Q: What does GFN1-xTB (tight binding) give for ordered GaP0.4As0.4Sb0.2 [R3m] (biaxially strained by +0.5% in the (10-10) plane)?
A: The E(ε) − E(0) is 0.343 meV per atom and the half-trace of the in-plane stress tensor (compression negative) is 0.509 GPa.